First-principles data

r2SCAN, harmonic, at constant volume gives B2 LaTl a harmonic phonon specific heat Cph at 298 K using the r2SCAN functional of 49.4 J/(mol K). r2SCAN, harmonic, at constant volume gives AgORb₃ (space group P6₃/mmc) (element: Ag) a harmonic phonon specific heat Cph at 298 K using the r2SCAN functional of 120.5 J/(mol K). r2SCAN, harmonic, at constant volume gives B₂Rh₄Sn (space group I4/mcm) (element: Sn) a harmonic phonon specific heat Cph at 298 K using the r2SCAN functional of 149.1 J/(mol K). r2SCAN, harmonic, at constant volume gives NaLi3Cl4 (space group I-42m) a harmonic phonon specific heat Cph at 298 K using the r2SCAN functional of 180.0 J/(mol K). As measured, TiB2 (P6/mmm) has a heat capacity of 44.15 J/(mol K) (298.15 K). r2SCAN, harmonic, at constant volume gives AlB2-type TiB2 (space group P6/mmm) a harmonic phonon specific heat Cph at 298 K using the r2SCAN functional of 43.2 J/(mol K). r2SCAN, harmonic, at constant volume predicts that Nb₂Sn (space group Cmcm) (element: Sn) has a harmonic phonon specific heat Cph at 298 K using the r2SCAN functional of 70.8 J/(mol K). r2SCAN, harmonic, at constant volume predicts that Ge₂LaTc₄ (space group Cmmm) (element: Ge) has a harmonic phonon specific heat Cph at 298 K using the r2SCAN functional of 163.1 J/(mol K). In experiments on AlKO4Si (kaliophilite), the heat capacity is 119.8 J/(mol K) (298 K). r2SCAN+rVV10, harmonic, at constant volume gives AlKO₄Si (space group R3̄m) a harmonic phonon specific heat Cph at 298 K using the r2SCAN functional of 117.6 J/(mol K). r2SCAN, harmonic, at constant volume predicts that LuNiSi₃ (space group Cmmm) (element: Ni) has a harmonic phonon specific heat Cph at 298 K using the r2SCAN functional of 108.5 J/(mol K). r2SCAN, harmonic, at constant volume gives CoNiSb₂ (space group P3̄m1) (element: Sb) a harmonic phonon specific heat Cph at 298 K using the r2SCAN functional of 94.4 J/(mol K). r2SCAN+rVV10, harmonic, at constant volume gives CsN₂V (space group Fd3̄m) a harmonic phonon specific heat Cph at 298 K using the r2SCAN functional of 78.0 J/(mol K). r2SCAN, harmonic, at constant volume gives perovskite H₃LiNi a harmonic phonon specific heat Cph at 298 K using the r2SCAN functional of 69.0 J/(mol K). r2SCAN+rVV10, harmonic, at constant volume gives AuNaTe (space group Pnma) (element: Na) a harmonic phonon specific heat Cph at 298 K using the r2SCAN functional of 73.2 J/(mol K).